{"formula": "orthorhombic Sr2CaP4", "sg": "Fdd2", "xc": "r2SCAN+rVV10", "hole effective mass along the c axis [mₑ]": 1.4, "mh* along b [mₑ]": 1.8, "hole mass along the a-axis [mₑ]": 2.4}
{"formula": "monoclinic Mn3In2Cl8", "sg": "C2/m", "xc": "r2SCAN+U+rVV10", "hole effective mass at 11° from the normal to the bc plane [mₑ]": 1.7, "mh* along b [mₑ]": 3.7, "mh at 11° to [001] [mₑ]": 4.1}
{"formula": "orthorhombic K3Bi5Cu2S10", "sg": "Pnnm", "xc": "r2SCAN+rVV10", "hole effective mass along the c axis [mₑ]": 0.44}
{"formula": "monoclinic SrSb2S4", "sg": "Cc", "xc": "r2SCAN+rVV10", "mh at 17° to [100] [mₑ]": 0.76, "mh* along b [mₑ]": 1.2, "hole effective mass at 17° from the normal to the ab plane [mₑ]": 1.7}
{"formula": "tetragonal Sr2MnMoO6", "sg": "I4/m", "xc": "r2SCAN+U", "in-plane (ab) hole effective mass [mₑ]": 1.8, "hole effective mass along the c axis [mₑ]": 5.0}
{"formula": "Li6US6", "sg": "R-3m", "xc": "r²SCAN", "in-plane (ab) hole effective mass [mₑ]": 0.87, "hole effective mass along the c axis [mₑ]": 1.4}
{"formula": "triclinic C18H10BrFNNiS10", "sg": "P1", "xc": "r2SCAN+rVV10", "hole effective mass at 5° from [01−1] [mₑ]": 7.2}
{"formula": "orthorhombic Cu2TiS3", "sg": "Cmc2_1", "xc": "r²SCAN", "hole mass along the a-axis [mₑ]": 0.50, "mh* along b [mₑ]": 1.1, "hole effective mass along the c axis [mₑ]": 1.1}
{"formula": "monoclinic CsHg3Br7", "sg": "C2/m", "xc": "r2SCAN+rVV10", "mh* along b [mₑ]": 1.6, "hole effective mass at 7° from [10−1] [mₑ]": 1.8, "hole effective mass at 24° from [101] [mₑ]": 8.8}
{"formula": "Li2MgSiO4", "sg": "P21/c", "xc": "r²SCAN", "hole effective mass along the c axis [mₑ]": 2.7, "mh* along b [mₑ]": 7.1, "hole effective mass along a* [mₑ]": 45}
{"formula": "monoclinic Zr3O3N2", "sg": "Cm", "xc": "r²SCAN", "mh* along b [mₑ]": 0.61, "mh at 29° to [001] [mₑ]": 8.9, "hole effective mass at 29° from the normal to the bc plane [mₑ]": 29}
{"formula": "orthorhombic Sr2Pb2YCu3O8", "sg": "Pmna", "xc": "r²SCAN", "hole effective mass along the c axis [mₑ]": 0.34, "hole mass along the a-axis [mₑ]": 0.50}